DFT results

- AgZn2InSe4 in I-4: DFT-r2SCAN cell volume 403.0 Å³, number of atoms in the cell 16
- monoclinic WGa31Sb24As8 in Cm, No. 8: r2SCAN+rVV10 cell volume 3442 Å³, number of formula units Z 2
- orthorhombic TaCoP in Pnma, No. 62: DFT-PBE cell volume 152.8 Å³, number of atoms in the cell 12
- monoclinic Sc2InN3 in P2_1/m, No. 11: DFT-PBEsol cell volume 139.4 Å³, number of formula units Z 2